{"compound": "Cu2ZnSiS4", "space_group": "Pmn21", "method": "first-order quasi-harmonic phonons in HSE06 (with r2SCAN's k-mesh correction)", "highest linear CTE in any direction at 300 K from HSE06 [ppm/°C]": 14.9}